DFT results

r²SCAN gives hexagonal Li<sub>5</sub>AlF<sub>8</sub> in P6<sub>3</sub>mc a volume of the conventional unit cell (28 atoms) of 259.8 Å³ and a volume per atom of 9.280 Å³. r2SCAN+U+rVV10 predicts that trigonal FeAu<sub>3</sub>Cl<sub>6</sub> in P312 has a volume of the conventional unit cell (10 atoms) of 227.3 Å³. r²SCAN gives cubic SrIrP in P2<sub>1</sub>3 a volume of the conventional unit cell of 255.0 Å³, a number of formula units Z of 4 and a volume per atom of 21.25 Å³. GGA-PBEsol gives Sr4PbTi3O12 in P21 a volume of the conventional unit cell of 499.6 Å³ and a number of atoms in the cell of 40. PET-OMat-S (machine-learned potential) predicts that monoclinic In<sub>3</sub>GaAl<sub>2</sub>As<sub>6</sub> in Pm has a volume of the conventional unit cell of 318.1 Å³ and a number of formula units Z of 1. r²SCAN gives RhCu2Au in I4/mmm a volume of the conventional unit cell of 108.7 Å³ and a number of formula units Z of 2. r²SCAN predicts that triclinic CaCdB<sub>2</sub>O<sub>5</sub> in P1 has a volume of the conventional unit cell (Z = 1) of 103.9 Å³ and a volume per atom of 11.54 Å³. GGA-PBEsol gives tetragonal BaTiO3 in P4mm a volume of the conventional unit cell (5 atoms) of 63.49 Å³. r²SCAN gives tetragonal Ti<sub>4</sub>Fe in I4/m a volume of the conventional unit cell (Z = 2) of 153.3 Å³. HSE gives Sr16AcBi7Sc7PaO48 in P-1 a volume of the conventional unit cell (80 atoms) of 1130 Å³. HSE gives InGa3BBi5 in R3m a volume of the conventional unit cell (hexagonal axes, 30 atoms) of 927.4 Å³ and a volume per atom of 30.91 Å³. r²SCAN predicts that monoclinic ordered Ga<sub>0.2</sub>In<sub>0.8</sub>As<sub>0.2</sub>Sb<sub>0.8</sub> in Cm has a volume of the conventional unit cell of 650.1 Å³ and a number of atoms in the cell of 20. r2SCAN+U gives monoclinic iron dititanate in C2/c a volume of the conventional unit cell (Z = 4) of 345.3 Å³ and a volume per atom of 10.79 Å³. PET-OMAD-S (machine-learned potential) predicts that CsCl-type AgZn has a volume of the conventional unit cell of 30.23 Å³, a number of formula units Z of 1 and a volume per atom of 15.11 Å³. r2SCAN+rVV10 predicts that hexagonal Ta<sub>2</sub>HS<sub>4</sub> in P-6m2 has a volume of the conventional unit cell of 119.6 Å³, a number of atoms in the cell of 7 and a volume per atom of 17.09 Å³. r²SCAN gives hexagonal Ge<sub>3</sub>Si in P6<sub>3</sub>mc a volume of the conventional unit cell of 177.1 Å³, a number of formula units Z of 2 and a volume per atom of 22.14 Å³. PET-OMat-S (machine-learned potential) gives Nb2Ir5Mn in Amm2 a volume of the conventional unit cell (Z = 2) of 239.5 Å³. HSEsol predicts that orthorhombic Rb<sub>2</sub>CuSb in Cmcm has a volume of the conventional unit cell of 563.4 Å³ and a number of formula units Z of 4. r²SCAN predicts that tetragonal Ba<sub>2</sub>CrNpO<sub>6</sub> in P4/mbm has a volume of the conventional unit cell of 286.8 Å³, a number of formula units Z of 2 and a volume per atom of 14.34 Å³. r2SCAN+U predicts that monoclinic CsK<sub>2</sub>NpO<sub>4</sub> in C2/m has a volume of the conventional unit cell (Z = 2) of 322.9 Å³ and a volume per atom of 20.18 Å³. TPSS gives cubic MgTaZn<sub>2</sub> in Fm-3m a volume of the conventional unit cell of 255.1 Å³ and a number of atoms in the cell of 16. r²SCAN predicts that MgSnS2 in Pnma has a volume of the conventional unit cell of 390.7 Å³, a number of atoms in the cell of 16 and a volume per atom of 24.42 Å³. r²SCAN gives tetragonal ZnCu<sub>2</sub> in I4/mmm a volume of the conventional unit cell of 73.27 Å³, a number of atoms in the cell of 6 and a volume per atom of 12.21 Å³. MACE-MPA-0 (machine-learned potential) predicts that hexagonal MoAlB<sub>4</sub> in P6/mmm has a volume of the conventional unit cell of 52.34 Å³, a number of formula units Z of 1 and a volume per atom of 8.723 Å³.